formula	space group	theory	formation energy per atom [eV/atom]
TiO(CO3)	Pbca	r2SCAN+rVV10	-2.35
ReSb5O12(SO4)4	R3	r2SCAN+rVV10	-1.41
CaAu3Ga	I4mm	r²SCAN	-0.55
Ca2CoC	I-42d	r²SCAN	-0.03
Rb5Np2Cl12	P-1	r2SCAN+U	-2.23
PbInTiBr6	P1	r2SCAN+U+rVV10	-1.13
Tl2Cu2SnSe4	Fmm2	SevenNet-0 (machine-learned potential)	-0.32
Na4Sm3TmS8	R-3m	r²SCAN	-2.12